Crystal & Symmetry & Method & Result \\
\hline
LiMgCuSn & F-43m & DFT (PBEsol) & elastic stiffness constant C$_{44}$ 54.65 GPa; Drude ħω_p (rms average over x, y and z) 4.469 eV; mean ρ$_{0}$ × λ over crystal directions 21.97 10⁻¹⁶ Ω m²; ν (Hill average) 0.282; polycrystalline P-wave velocity 4.443 km/s; transverse wave speed c$_{T}$ in a polycrystalline solid 2.447 km/s \\
delta-TaN & Fm-3m & r2SCAN meta-GGA & elastic stiffness constant C$_{44}$ 53.18 GPa; ν (Hill average) 0.352; polycrystalline P-wave velocity 5.777 km/s; transverse wave speed c$_{T}$ in a polycrystalline solid 2.763 km/s; elastic Debye temperature θ$_{D}$ 420.9 K \\